Rb<sub>2</sub>In<sub>2</sub>As<sub>2</sub>O (#12) / r2SCAN+rVV10 / E above hull 0.0 meV atom⁻¹ / cohesive energy 3.20 eV per atom / crystal density 4.98 g/cm3
GaN, S-on-N substitution (SN) / HSE (remark: further charges may be stable) / (+/0) level's depth below the conduction band minimum 0.03 eV; vs measured: GaN (P63mc): defect level below the conduction band = 48 meV (for S, donor, ion-implanted)
Sr<sub>0.5</sub>Pb<sub>0.5</sub>ZrO<sub>3</sub>–Sr<sub>0.5</sub>Pb<sub>0.5</sub>SnO<sub>3</sub> heterointerface, strained to SrZrO<sub>3</sub> (001) / a dielectric-dependent hybrid + SOC / valence-band offset (Sr<sub>0.5</sub>Pb<sub>0.5</sub>ZrO<sub>3</sub> minus Sr<sub>0.5</sub>Pb<sub>0.5</sub>SnO<sub>3</sub>) 0.386 eV / calculated band gap E<sub>g</sub> of Sr<sub>0.5</sub>Pb<sub>0.5</sub>ZrO<sub>3</sub> 4.29 eV / calculated band gap E<sub>g</sub> of Sr<sub>0.5</sub>Pb<sub>0.5</sub>SnO<sub>3</sub> 3.16 eV
Nb(PF6)F4 (P-1) / r2SCAN+rVV10 / conduction-band density-of-states effective mass 15 m_e / N<sub>c</sub> at 300 K 1.4e+21 cm⁻³ / energy offset of the second conduction band from the first 0.00 eV / DOS effective mass m*<sub>DOS</sub> (holes) 29 m_e / N<sub>V</sub> (300 K) 3.9e+21 cm⁻³ / VB1–VB2 splitting 0.00 eV
YIrCuSi<sub>2</sub> (#119) / r²SCAN / bulk resistivity times mean free path along the axis where the product is largest 16.6 ×10⁻¹⁶ Ω m²
La<sub>2</sub>YAlC (#123) / r²SCAN / volume-normalized absorption cross section of a small nanosphere in water (400–700 nm) 18 μm²/μm³ / volume-normalized absorption cross section of a small nanosphere in water (700–1350 nm) 5.3 μm²/μm³
MgFe3Rh4 (R-3m) / r²SCAN / calculated band gap E<sub>g</sub> 0.0 eV
WMo<sub>3</sub>Te<sub>2</sub>Se<sub>6</sub> (#156) / r2SCAN+rVV10 / modulus of rigidity (G) 34.5 GPa / tensile modulus 83.5 GPa / Poisson's ratio 0.21 / crystal density 7.62 g/cm3 / bulk modulus B 37.7 GPa / universal anisotropy index A^U 3.5
Ba<sub>2</sub>Pt<sub>3</sub>Ga<sub>5</sub> (#72) / r²SCAN / imaginary part of the dielectric constant due to interband transitions at 3 eV 9.0 / imaginary part of the dielectric constant due to interband transitions at 5 eV 6.7
Sr<sub>3</sub>GaAl<sub>3</sub> (#12) / r²SCAN / Sr-4d N(E<sub>F</sub>) per eV per Sr atom 0.37 / Ga-4s N(E<sub>F</sub>) per eV per Ga atom 0.007 / Ga-4p N(E<sub>F</sub>) per eV per Ga atom 0.21 / Al-3p N(E<sub>F</sub>) per eV per Al atom 0.43
high-temperature monoclinic BiPO<sub>4</sub> / r²SCAN / mean Bi on-site force constant 183 N/m / mean P on-site force constant 970 N/m / mean O on-site force constant 315 N/m
Al–N glass (50 at.% Al and 50 at.% N), Au-on-Al substitution (AuAl), averaged over sites / HSE (remark: this method missed its lab check in oxides; a learned potential made the glass) / vertical level position in the gap measured from E<sub>V</sub>, charge change +1 to 0 1.41 eV / vertical (Franck–Condon) +1 → 0 transition level below the CBM 2.13 eV / vertical level position in the gap measured from E<sub>V</sub>, charge change 0 to -1 2.48 eV / vertical (Franck–Condon) 0 → -1 transition level below the CBM 1.03 eV / vertical level position in the gap measured from E<sub>V</sub>, charge change -1 to 0 0.55 eV / vertical (Franck–Condon) -1 → 0 transition level below the CBM 2.99 eV
titanium carbide (100)/magnesium oxide (100) / r2SCAN+rVV10 / shortest interfacial contact distance 2.25 angstrom / interface dipole barrier 1.54 eV
amorphous In84W16 oxide / r²SCAN (remark: a learned potential made the glass) / dielectric constant κ (static) 18.449
HfTi2Cr2N5 (R3m), R3m order with 10% unlike pairs / r²SCAN (remark: not the ground state; doubtful) / E<sub>f</sub> -1.4 eV per atom
Cu<sub>2</sub>SnTe<sub>3</sub>(011) (#44), Te termination above Sn / r2SCAN+rVV10 / E<sub>vac</sub> − E<sub>F</sub> 5.3 eV
TeSO<sub>5</sub>(001) (#2), O (out of SO) termination above O, O, S (out of SO) and O / r2SCAN+rVV10 / filled surface-state position with respect to the VB maximum 0.69 eV / unoccupied surface-state depth (E<sub>c</sub> − E<sub>ss</sub>) 0.39 eV / half the trace of the surface stress tensor (tensile positive) 0.2 N/m
BaAl<sub>2</sub>Te<sub>2</sub>Se<sub>2</sub> (#66), hole-type charge carriers / r2SCAN + SOC / Seebeck coefficient α for a doping density of 1e+18/cm³ at 600 K 609 μV K⁻¹ / Seebeck coefficient α for a doping density of 1e+19/cm³ at 600 K 411 μV K⁻¹ / Seebeck coefficient α for a doping density of 1e+20/cm³ at 600 K 219 μV K⁻¹ / Seebeck coefficient α for a doping density of 1e+21/cm³ at 600 K 66 μV K⁻¹
RhSeF (#12) / r2SCAN+rVV10 / highest phonon frequency ω<sub>max</sub> 407 1/cm / maximum longitudinal phonon frequency at the Gamma point 407 1/cm / average phonon wavenumber 224 1/cm / Debye temp. (from avg. phonon frequency) 430 K / largest gap in the phonon spectrum 0 1/cm / zero-point energy (ZPE) 41.6 meV atom⁻¹
BaPdNpTe<sub>3</sub> (#11) / r2SCAN+rVV10 / total magnetic moment per atom 0.6 μB/atom
BaTl<sub>2</sub> (#194) / r2SCAN + SOC (remark: The undoped crystal's own electrons and holes change the coefficient by 10 μV/K or more up to 10²⁰ per cm³ at 300 K, up to 10²⁰ at 600 K and up to 10²¹ at 900 K, and the second set's often at heavier doping and lower temperature too. Those values, of which some even have their sign reversed, hang on the overlap, and on giving electrons and holes the same relaxation time. r2SCAN can close a real gap. HSE06 gives these bands no gap) / thermopower of the undoped material at 300 K assuming DOS-proportional scattering 22 μV K⁻¹ / thermopower of the undoped material at 600 K assuming DOS-proportional scattering 24 μV K⁻¹ / thermopower of the undoped material at 900 K assuming DOS-proportional scattering 20 μV K⁻¹
Y<sub>3</sub>IrPdAgIn<sub>3</sub> (#174) / r²SCAN / modulus of rigidity (G) 38.2 GPa / tensile modulus 101 GPa / Poisson's ratio 0.32 / crystal density 8.52 g/cm3 / bulk modulus B 91.4 GPa / universal anisotropy index A^U 0.67
Ag<sub>5</sub>GaTe<sub>6</sub> (#12) / r2SCAN+rVV10 / electron occupation of the 4d subshell per silver atom 9.8 / occupied Ag 4d band center relative to the Fermi level -4.54 eV / electron occupation of the 4s subshell per gallium atom 1.3 / occupied Ga 4s band center relative to the Fermi level -6.41 eV / electron occupation of the 4p subshell per gallium atom 1.9 / electron occupation of the 5s subshell per tellurium atom 1.8
InGa<sub>2</sub>AlP<sub>4</sub> (#111) / r²SCAN / unit-cell edge length a 5.564 angstrom / unit cell dimension c 5.585 angstrom / crystal density 3.890 g/cm3 / average nearest-neighbor distance 2.397 angstrom / average distance from P to its 4 nearest neighbors 2.414 angstrom